When CaSiSe3 (P21/c) is calculated with r2SCAN+rVV10, the mh* (4° from c) is 1.2 m_0, the hole effective mass along b is 2.4 m_0 and the effective hole mass along a direction tilted 4° from the normal to the b–c plane is 3.5 m_0.
We ran r2SCAN with HSE06 band edges on antisite fluorine on the nitrogen sublattice (FN) in La2NBr2F (Ibam) (growth conditions most conducive to defect formation) (remark: further charges may be stable) and found that its formation energy (EF = Eg/2) is -2.22 eV.
When HoMo2SbO9 (C2/c) is calculated with r²SCAN, the conduction-band effective mass at 20° from the c axis is 1.9 m_0, the effective electron mass in the b direction is 3.3 m_0 and the effective mass of electrons at an angle of 20° to the normal of the (100) plane is 3.5 m_0.
We ran r2SCAN and r2SCAN+rVV10 on GaAlTeS (P3m1) and found that its clamped-ion dielectric permittivity ε(∞) is 6.82, its ionic contribution to the dielectric constant is 2.05, its refractive index is 2.61, its optical anisotropy Δn is 0.439, its reflectance R (hν < Eg) is 0.199 and its electronic polarisability is 16.4 Å³ per formula unit.
We ran r²SCAN on La2BC2 (I4/mmm) and found that its Drude plasma frequency is 4.21 eV, its rms Fermi velocity ⟨v_F²⟩^(1/2) is 6.48 ×10⁵ m/s, its resistivity–mean free path product (ρλ) is 18.7 ×10⁻¹⁶ Ω m², its minimum plasma energy ħω_p is 3.59 eV, its ωp,max is 5.24 eV and its product of resistivity and electron mean free path along the most favourable axis is 12.0 ×10⁻¹⁶ Ω m².
We ran r2SCAN+rVV10 on AgCdGaTe3 (Cm) and found that its formation energy per atom is -0.35 eV atom⁻¹.
We ran r²SCAN on a (10-12) slab of YMgCuP2 (P3m1) (P-terminated, with YCu beneath, from the bulk band edges) and found that its E_vac − E_CBM is 3.63 eV.
We ran DD-RSH-CAM on C substituting for As (site 2 of 3) in InAl5As6 (P-4m2) (1 in 12) (remark: doubtful: the k-points may have missed a band edge, or a crossing of bands) and found that its computed largest energy gap near the Fermi level is 1.248 eV.
We ran r2SCAN+rVV10 on AuGeBi (C2) and found that its Au 5d PDOS at EF (states/eV/Au atom) is 0.039, its Ge 4s PDOS at EF (states/eV/Ge atom) is 0.035, its Ge 4p PDOS at EF (states/eV/Ge atom) is 0.13, its Bi 6s PDOS at EF (states/eV/Bi atom) is 0.014 and its Bi 6p PDOS at EF (states/eV/Bi atom) is 0.15.
We ran r2SCAN+U on Ce2MnO4 (Fd-3m) and found that its maximum integrated spin magnetization within an atomic sphere is 4.25 μB, its average spin splitting in the highest 1 eV of occupied states is 0.050 eV, its mean spin-splitting energy over the first 1 eV of the unoccupied bands is 0.052 eV and its energy change from the most favourable altermagnetic order to the most favourable competing order is 0.3 meV per magnetic atom.
When Sr2CuF6 (Cmce) is calculated with r2SCAN and HSE06, the highest LO frequency of the IR-active modes is 558 cm⁻¹.
When Gd2I5 (P21/m) is calculated with r2SCAN+rVV10, the energy above the ground-state hull is 9 meV/atom, the atomization energy per atom is 3.82 eV atom⁻¹, the mass density is 6.01 g/cm3 and the ΔHf (incl. SOC) is -1.541 eV atom⁻¹.
We ran GGA-PBEsol on Cd4HgSeTe4 (I-4) (+2.4% axial strain in the [110] direction) and found that its wavenumber of the lowest-lying optical phonon at the Brillouin zone centre (negative if imaginary) is 32.37 cm⁻¹.
We ran r²SCAN on TlBa2SbO6 (Fm-3m) and found that its mass density is 7.75 g/cm3 and its atomization energy per atom is 4.68 eV atom⁻¹.
When Mo2Co3Rh3 (Amm2) is calculated with r²SCAN, the electronic DOS at the Fermi energy is 0.73 per eV per atom.
When Zr4RhSi (I422) is calculated with r²SCAN, the zz component of the Si electric-field-gradient tensor in its principal axis system is 3.08 ×10²¹ V/m² and the (Vxx − Vyy)/Vzz at the Si site is 0.00.